Rb2HgTe (Fm-3m) by DSH → calculated smallest direct gap 2.918 eV
monoclinic Ag$_3$O$_{12}$P$_3$Tl$_2$ (C2/c, No. 15) by r2SCAN+SOC → valence spin splitting 0.00 meV, valence spin splitting coefficient α 0.00 eV Å, conduction spin splitting 0.00 meV, conduction spin splitting coefficient α 0.00 eV Å
tetragonal GeTeU (I4/mmm, No. 139) by r²SCAN → band centre from the Fermi level (filled shells, Ge 4p) -2.11 eV, electrons per atom (filled shells, Te 5s) 1.6, band centre from the Fermi level (filled shells, Te 5s) -11.19 eV, electrons per atom (filled shells, Te 5p) 4.1, band centre from the Fermi level (filled shells, Te 5p) -2.88 eV
BaTi$_{0.5}$Ge$_{0.5}$O$_3$/LaGa$_{0.5}$In$_{0.5}$O$_3$ heterojunction grown on LaScO$_3$(001) by a dielectric-dependent hybrid+SOC → hole barrier from the first layer into the second 0.269 eV, calculated first layer's gap 3.930 eV, calculated second layer's gap 5.232 eV
trigonal CaMg$_2$P$_2$ (P$\bar{3}$m1, No. 164) by WC → calculated band gap 1.34 eV
triclinic AlLiMo$_2$O$_8$ (P$\bar{1}$, No. 2) by r²SCAN → electron density of states mass 10 m_e, effective density of conduction states at 300 K 8e+20 per cm³, distance to the next conduction band 0.00 eV, hole mass 12 m_e, hole density of states mass 14 m_e, effective density of valence states at 300 K 1.4e+21 per cm³
monoclinic Hg$_2$MgTe$_3$ (Cc, No. 9) by r2SCAN+rVV10 → shear modulus 13.1 GPa, Young's modulus 35.4 GPa, Poisson ratio 0.36, density 6.53 g/cm³, hydrostatic bulk modulus 41.3 GPa, universal anisotropy index 1.1
tetragonal Al$_4$Au$_3$La$_2$Zn (P$\bar{4}$m2, No. 115) by r²SCAN → interband ε2 (3 eV) 9.8, interband ε2 (5 eV) 8.6
tetragonal Al$_3$Ru$_2$ (I4/mmm, No. 139) by r²SCAN (remark: without LO-TO splitting) → highest zone-center phonon 413 cm⁻¹
SrLa2GeN4 (Cmcm) by r²SCAN → quadrupole coupling size (La) 13.9 MHz, highest NQR line (La) 2.92 MHz, field gradient Vzz (Ge) -14.5 ×10²¹ V/m², field gradient's asymmetry (Ge) 0.41, quadrupole coupling size (Ge) 68.7 MHz, highest NQR line (Ge) 11.3 MHz
rhombohedral CoNi$_2$Zn (R$\bar{3}$m, No. 166) by MACE-MPA-0 (machine-learned potential) → formation energy -0.04 eV per atom
orthorhombic CaO$_8$TeZr$_2$ (Cmmm, No. 65), +1.5% biaxial strain in the (001) plane by HSE → volume 13.0 Å³ per atom
monoclinic O$_4$SnTi (Cm, No. 8), native Ti interstitial ($\mathrm{Ti_{i}}$) by r2SCAN with HSE06 band edges (remark: further charges may be stable) → transition level above valence band (+4/+3) 2.73 eV
triclinic CrF$_4$O$_2$ (P$\bar{1}$, No. 2) by r2SCAN+rVV10 → electron mass (at 20° from the normal to the ab plane) 4.1 m_e, electron mass (at 19° from [110]) 29 m_e
cubic AlNb$_6$Sn (Pm$\bar{3}$, No. 200) by r²SCAN (remark: metallic, and in good metals electrons carry most of the heat) → longitudinal sound speed 5.29 km/s, minimum lattice thermal conductivity 0.81 W/(m K)
InTiF5 (Immm) by r2SCAN+U+SOC → undoped conductivity over relaxation time (900 K) 0.00048 ×10¹⁸ per Ω m s
rhombohedral Ag$_6$F$_{12}$Si (R$\bar{3}$, No. 148) by r²SCAN → resistivity times mean free path along worst axis 374 ×10⁻¹⁶ Ω m², spin polarisation of current -100 %
cubic Ca$_6$OSn$_2$ (Fm$\bar{3}$m, No. 225) by SG4 → lowest optical phonon at the zone centre (negative if imaginary) 39.89 cm⁻¹
triclinic FeO$_8$P$_2$Te (P$\bar{1}$, No. 2) by r2SCAN+U → elastic constant (C44) 15.2 GPa, elastic constant (C55) 21.1 GPa, elastic constant (C66) 12.7 GPa, elastic constant (C14) -2.8 GPa, elastic constant (C15) 6.3 GPa, elastic constant (C16) 6.6 GPa
hexagonal Co$_6$VW (P$\bar{6}$m2, No. 187) by r²SCAN → absorption of a small sphere in water (400 to 700 nm) 6.1 μm²/μm³, absorption of a small sphere in water (700 to 1350 nm) 1.9 μm²/μm³
Mg3Cr2O8 (C2221) by r2SCAN+U → Curie temperature 85 K, mean field temperature 143 K, Curie Weiss temperature 143 K, magnon bandwidth 126 meV, spin wave stiffness 163 meV Å², exchange stiffness 0.93 pJ/m
orthorhombic CsSb (P2$_1$2$_1$2$_1$, No. 19) by r2SCAN+rVV10 shifted to the HSE06 gap → calculated onset above band gap 0.08 eV, direct absorption at 589 nm 11 per μm, efficiency of an ideal solar cell 0.5 μm thick by direct absorption 30.1 %
tetragonal Au$_3$Bi$_4$PdSr$_2$ (P$\bar{4}$m2, No. 115) by r2SCAN+rVV10 → permittivity at 633 nm (ε1) 0.99, permittivity at 633 nm (ε2) 18
orthorhombic Ga$_5$Zn (Cmmm, No. 65) by r²SCAN → lattice constant a 3.968 Å, lattice constant b 13.11 Å, lattice constant c 3.972 Å, density 6.655 g/cm³, mean distance to the nearest neighbour 2.807 Å
Ru2SeS3 (P21) by r²SCAN (remark: signs depend on the cell's orientation) → ions' part of the Pockels coefficient (r32) -0.13 pm/V, ions' part of the Pockels coefficient (r12) -0.06 pm/V, ions' part of the Pockels coefficient (r43) 0.00 pm/V, ions' part of the Pockels coefficient (r61) 0.01 pm/V, ions' part of the Pockels coefficient (r52) 0.01 pm/V, ions' part of the Pockels coefficient (r41) 0.00 pm/V
triclinic Mg$_2$O$_5$Sc$_2$ (P$\bar{1}$, No. 2) by r²SCAN → calculated band gap 4.29 eV
rhombohedral Ag$_2$Cl$_6$PbSn (R3, No. 146) by PET-MAD-S 1.6 (machine-learned potential) → bulk modulus 21 GPa
orthorhombic CoCuHf (Cmcm, No. 63) by r²SCAN → bulk modulus 176 GPa
monoclinic AuF$_4$Li (C2/c, No. 15), Li-site vacancy ($\mathrm{V_{Li}}$) by r2SCAN with HSE06 band edges (remark: further charges may be stable) → unpaired electrons (charge 0) 1, unpaired electrons (charge -1) 0.00
tetragonal AgIn$_2$SbTe$_2$ (I$\bar{4}$m2, No. 119), holes in the valence band by r2SCAN+SOC (remark: The undoped crystal's own electrons and holes change the coefficient by 10 μV/K or more up to 10¹⁹ per cm³ at 300 K, up to 10¹⁹ at 600 K and up to 10²⁰ at 900 K, and the second set's often at heavier doping and lower temperature too. Those values, of which some even have their sign reversed, hang on the gap, and on giving electrons and holes the same relaxation time. r2SCAN usually makes a gap too narrow. HSE06 gives these bands a gap of 0.28 eV) → Seebeck coefficient at 300 K (doping 1e+19 per cm³) 200 μV/K, Seebeck coefficient at 300 K (doping 1e+20 per cm³) 93 μV/K, Seebeck coefficient at 300 K (doping 1e+21 per cm³) 31 μV/K
orthorhombic B$_4$Ba$_2$Rh$_5$ (Fmmm, No. 69) by r²SCAN → colour CIELAB (L*) 72, colour CIELAB (a*) 2, colour CIELAB (b*) 5, colour CIELAB (C*) 5
monoclinic Al$_2$Cs$_2$SSe$_3$ (Pm, No. 6) by GGA-PBEsol → transverse speed of sound in a polycrystal 1.257 km/s, elastic Debye temperature 126.9 K